Calculated properties

compound  space group  system  functional  result
Ce(AsO₄)Br  #12  -  r2SCAN  E above hull 0.0 meV/atom; cohesive energy Ec 4.98 eV/atom; crystallographic density Dx 5.03 g/cm^3
(101̄0) Zr₆CoAs₂ surface  #189  Zr termination above As  r2SCAN  WF 3.78 eV